DFT results

r²SCAN with spin–orbit coupling run on CuInZrSe3 in Cmcm (remark: The undoped crystal's own electrons and holes change the coefficient by 10 μV/K or more up to 10¹⁹ per cm³ at 600 K and up to 10²⁰ at 900 K, and the second set's often at heavier doping and lower temperature too. Those values hang on the gap, and on giving electrons and holes the same relaxation time. r2SCAN usually makes a gap too narrow. HSE06 gives these bands a gap of 0.78 eV) finished: intrinsic a-axis conductivity per unit relaxation time (σ_a/τ) at T = 300 K = 0.00062 ×10¹⁸ per Ω m s, intrinsic a-axis conductivity per unit relaxation time (σ_a/τ) at T = 600 K = 0.19 ×10¹⁸ per Ω m s, intrinsic a-axis conductivity per unit relaxation time (σ_a/τ) at T = 900 K = 1.6 ×10¹⁸ per Ω m s, intrinsic electrical conductivity in the b direction divided by the relaxation time at 300 K = 0.00030 ×10¹⁸ per Ω m s, intrinsic electrical conductivity in the b direction divided by the relaxation time at 600 K = 0.058 ×10¹⁸ per Ω m s, intrinsic electrical conductivity in the b direction divided by the relaxation time at 900 K = 0.40 ×10¹⁸ per Ω m s
HSE06 with spin–orbit coupling run on Pt5InAs in P4/mmm finished: intrinsic a-axis conductivity per unit relaxation time (σ_a/τ) at T = 300 K = 160 ×10¹⁸ per Ω m s, intrinsic a-axis conductivity per unit relaxation time (σ_a/τ) at T = 600 K = 160 ×10¹⁸ per Ω m s, intrinsic a-axis conductivity per unit relaxation time (σ_a/τ) at T = 900 K = 170 ×10¹⁸ per Ω m s, conductivity-to-relaxation-time ratio (undoped, c direction, 300 K) = 260 ×10¹⁸ per Ω m s, conductivity-to-relaxation-time ratio (undoped, c direction, 600 K) = 260 ×10¹⁸ per Ω m s, conductivity-to-relaxation-time ratio (undoped, c direction, 900 K) = 270 ×10¹⁸ per Ω m s
r²SCAN with spin–orbit coupling run on ZnSb2 in P21/c (remark: The undoped crystal's own electrons and holes change the coefficient by 10 μV/K or more up to 10¹⁸ per cm³ at 600 K and up to 10¹⁹ at 900 K, and the second set's often at heavier doping and lower temperature too. Those values hang on the gap, and on giving electrons and holes the same relaxation time. r2SCAN usually makes a gap too narrow. HSE06 gives these bands a gap of 0.80 eV) finished: relaxation-time-normalized electrical conductivity of the undoped crystal along its most conductive axis at 300 K = 0.00016 ×10¹⁸ per Ω m s, relaxation-time-normalized electrical conductivity of the undoped crystal along its most conductive axis at 600 K = 0.086 ×10¹⁸ per Ω m s, relaxation-time-normalized electrical conductivity of the undoped crystal along its most conductive axis at 900 K = 0.91 ×10¹⁸ per Ω m s, second-largest eigenvalue of the σ/τ tensor at zero doping and 300 K = 5.1e-05 ×10¹⁸ per Ω m s, second-largest eigenvalue of the σ/τ tensor at zero doping and 600 K = 0.023 ×10¹⁸ per Ω m s, second-largest eigenvalue of the σ/τ tensor at zero doping and 900 K = 0.22 ×10¹⁸ per Ω m s
r²SCAN with spin–orbit coupling run on LaAg3Se3 in R-3 finished: 900 K conductivity-to-relaxation-time ratio (undoped) = 0.0016 ×10¹⁸ per Ω m s
r²SCAN with spin–orbit coupling run on MgTa2S4 in Imm2 (remark: The undoped crystal's own electrons and holes change the coefficient by 10 μV/K or more up to 10¹⁸ per cm³ at 300 K, up to 10¹⁹ at 600 K and up to 10²⁰ at 900 K, and the second set's often at heavier doping and lower temperature too. Those values, of which some even have their sign reversed, hang on the gap, and on giving electrons and holes the same relaxation time. r2SCAN usually makes a gap too narrow. HSE06 gives these bands a gap of 0.48 eV) finished: conductivity-to-relaxation-time ratio (undoped, c direction, 300 K) = 0.013 ×10¹⁸ per Ω m s, conductivity-to-relaxation-time ratio (undoped, c direction, 600 K) = 0.41 ×10¹⁸ per Ω m s, conductivity-to-relaxation-time ratio (undoped, c direction, 900 K) = 1.8 ×10¹⁸ per Ω m s
r²SCAN with spin–orbit coupling run on AgNbO3 in Pm-3m finished: 900 K conductivity-to-relaxation-time ratio (undoped) = 0.00066 ×10¹⁸ per Ω m s
r²SCAN with spin–orbit coupling run on Cs2PdI2Br4 in I4/mmm (remark: The undoped crystal's own electrons and holes change the coefficient by 10 μV/K or more up to 10¹⁹ per cm³ at 600 K and up to 10²⁰ at 900 K, and the second set's often at heavier doping and lower temperature too. Those values, of which some even have their sign reversed, hang on the gap, and on giving electrons and holes the same relaxation time. r2SCAN usually makes a gap too narrow. HSE06 gives these bands a gap of 1.02 eV) finished: intrinsic a-axis conductivity per unit relaxation time (σ_a/τ) at T = 300 K = 0.00013 ×10¹⁸ per Ω m s, intrinsic a-axis conductivity per unit relaxation time (σ_a/τ) at T = 600 K = 0.024 ×10¹⁸ per Ω m s, intrinsic a-axis conductivity per unit relaxation time (σ_a/τ) at T = 900 K = 0.17 ×10¹⁸ per Ω m s, conductivity-to-relaxation-time ratio (undoped, c direction, 300 K) = 0.0015 ×10¹⁸ per Ω m s, conductivity-to-relaxation-time ratio (undoped, c direction, 600 K) = 0.35 ×10¹⁸ per Ω m s, conductivity-to-relaxation-time ratio (undoped, c direction, 900 K) = 3.0 ×10¹⁸ per Ω m s
HSE06 with spin–orbit coupling run on AgP15 in P-1 finished: 900 K conductivity-to-relaxation-time ratio (undoped) = 0.00033 ×10¹⁸ per Ω m s
r²SCAN with spin–orbit coupling run on Cu2HgGeTe3S in Cm (remark: The undoped crystal's own electrons and holes change the coefficient by 10 μV/K or more up to 10²⁰ per cm³ at 300 K, up to 10²⁰ at 600 K and up to 10²⁰ at 900 K, and the second set's often at heavier doping and lower temperature too. Those values, of which some even have their sign reversed, hang on the overlap, and on giving electrons and holes the same relaxation time. r2SCAN can close a real gap. HSE06 gives these bands a gap of 0.27 eV) finished: relaxation-time-normalized electrical conductivity of the undoped crystal along its most conductive axis at 300 K = 5.1 ×10¹⁸ per Ω m s, relaxation-time-normalized electrical conductivity of the undoped crystal along its most conductive axis at 600 K = 6.9 ×10¹⁸ per Ω m s, relaxation-time-normalized electrical conductivity of the undoped crystal along its most conductive axis at 900 K = 9.8 ×10¹⁸ per Ω m s, second-largest eigenvalue of the σ/τ tensor at zero doping and 300 K = 4.4 ×10¹⁸ per Ω m s, second-largest eigenvalue of the σ/τ tensor at zero doping and 600 K = 5.8 ×10¹⁸ per Ω m s, second-largest eigenvalue of the σ/τ tensor at zero doping and 900 K = 8.1 ×10¹⁸ per Ω m s
r²SCAN with spin–orbit coupling run on CaCuScSeS2 in Cmcm (remark: The undoped crystal's own electrons and holes change the coefficient by 10 μV/K or more up to 10¹⁸ per cm³ at 900 K, and the second set's often at heavier doping and lower temperature too. Those values hang on the gap, and on giving electrons and holes the same relaxation time. r2SCAN usually makes a gap too narrow. HSE06 gives these bands a gap of 1.64 eV) finished: intrinsic a-axis conductivity per unit relaxation time (σ_a/τ) at T = 600 K = 0.00081 ×10¹⁸ per Ω m s, intrinsic a-axis conductivity per unit relaxation time (σ_a/τ) at T = 900 K = 0.039 ×10¹⁸ per Ω m s, intrinsic electrical conductivity in the b direction divided by the relaxation time at 600 K = 9.2e-05 ×10¹⁸ per Ω m s, intrinsic electrical conductivity in the b direction divided by the relaxation time at 900 K = 0.0039 ×10¹⁸ per Ω m s, conductivity-to-relaxation-time ratio (undoped, c direction, 600 K) = 0.00035 ×10¹⁸ per Ω m s, conductivity-to-relaxation-time ratio (undoped, c direction, 900 K) = 0.017 ×10¹⁸ per Ω m s
r²SCAN with spin–orbit coupling run on RhSiTe in P21/c (remark: The undoped crystal's own electrons and holes change the coefficient by 10 μV/K or more up to 10¹⁸ per cm³ at 600 K and up to 10¹⁹ at 900 K, and the second set's often at heavier doping and lower temperature too. Those values hang on the gap, and on giving electrons and holes the same relaxation time. r2SCAN usually makes a gap too narrow. HSE06 gives these bands a gap of 0.95 eV) finished: relaxation-time-normalized electrical conductivity of the undoped crystal along its most conductive axis at 300 K = 1.6e-05 ×10¹⁸ per Ω m s, relaxation-time-normalized electrical conductivity of the undoped crystal along its most conductive axis at 600 K = 0.024 ×10¹⁸ per Ω m s, relaxation-time-normalized electrical conductivity of the undoped crystal along its most conductive axis at 900 K = 0.40 ×10¹⁸ per Ω m s, second-largest eigenvalue of the σ/τ tensor at zero doping and 300 K = 1.1e-05 ×10¹⁸ per Ω m s, second-largest eigenvalue of the σ/τ tensor at zero doping and 600 K = 0.019 ×10¹⁸ per Ω m s, second-largest eigenvalue of the σ/τ tensor at zero doping and 900 K = 0.34 ×10¹⁸ per Ω m s
r²SCAN with spin–orbit coupling run on ordered Cd0.2Zn0.8O in I-4m2 (remark: The undoped crystal's own electrons and holes change the coefficient by 10 μV/K or more up to 10¹⁸ per cm³ at 600 K and up to 10¹⁹ at 900 K, and the second set's often at heavier doping and lower temperature too. Those values, of which some even have their sign reversed, hang on the gap, and on giving electrons and holes the same relaxation time. r2SCAN usually makes a gap too narrow. HSE06 gives these bands a gap of 1.88 eV) finished: 600 K conductivity-to-relaxation-time ratio (undoped) = 0.0084 ×10¹⁸ per Ω m s, 900 K conductivity-to-relaxation-time ratio (undoped) = 0.15 ×10¹⁸ per Ω m s
r²SCAN with spin–orbit coupling run on Sc2S3 in Fddd finished: intrinsic a-axis conductivity per unit relaxation time (σ_a/τ) at T = 900 K = 0.0027 ×10¹⁸ per Ω m s, intrinsic electrical conductivity in the b direction divided by the relaxation time at 900 K = 0.0028 ×10¹⁸ per Ω m s, conductivity-to-relaxation-time ratio (undoped, c direction, 900 K) = 0.0022 ×10¹⁸ per Ω m s
HSE06 with spin–orbit coupling run on AgInS2 in R-3m finished: 600 K conductivity-to-relaxation-time ratio (undoped) = 0.0041 ×10¹⁸ per Ω m s, 900 K conductivity-to-relaxation-time ratio (undoped) = 0.13 ×10¹⁸ per Ω m s
HSE06 with spin–orbit coupling run on Ag5VS4F2 in Amm2 finished: 600 K conductivity-to-relaxation-time ratio (undoped) = 0.00025 ×10¹⁸ per Ω m s, 900 K conductivity-to-relaxation-time ratio (undoped) = 0.016 ×10¹⁸ per Ω m s